First-principles data

Crystal; Space group; Method; Result
Sr2CaMoO6; C2/m; r²SCAN; "elastic modulus c11 227 GPa; elastic modulus c12 60.1 GPa; elastic modulus c13 90.8 GPa; elastic modulus c22 207 GPa; elastic modulus c23 95.2 GPa; elastic modulus c33 209 GPa"
MnGeS3; P21/c, no. 14; r2SCAN+rVV10; "elastic modulus c11 24.6 GPa; elastic modulus c12 13.2 GPa; elastic modulus c13 12.3 GPa; elastic modulus c22 17.9 GPa; elastic modulus c23 8.3 GPa; elastic modulus c33 110 GPa"
Al10Ru2Ca; Cmcm, no. 63; r²SCAN; "elastic modulus c44 73.5 GPa; elastic modulus c55 68.0 GPa; elastic modulus c66 58.7 GPa"
UTm6O12; R-3, no. 148; r²SCAN; "elastic modulus c11 251 GPa; elastic modulus c12 138 GPa; elastic modulus c13 94.6 GPa; elastic modulus c33 270 GPa; elastic modulus c44 74.2 GPa; elastic modulus c14 -19.6 GPa"
GaMn4V3; Pmmm, no. 47; r²SCAN; "elastic modulus c44 45.8 GPa; elastic modulus c55 104 GPa; elastic modulus c66 98.3 GPa"
IrCo3Sc4; Pmmm, no. 47; r²SCAN; "elastic modulus c44 75.4 GPa; elastic modulus c55 70.1 GPa; elastic modulus c66 71.1 GPa"
ZrSc2O; Cmmm, no. 65; r²SCAN; "elastic modulus c11 215 GPa; elastic modulus c12 35.1 GPa; elastic modulus c13 59.1 GPa; elastic modulus c22 166 GPa; elastic modulus c23 52.1 GPa; elastic modulus c33 158 GPa"
AlPtGd; Pnma, no. 62; r²SCAN; "elastic modulus c44 65.1 GPa; elastic modulus c55 24.3 GPa; elastic modulus c66 35.7 GPa"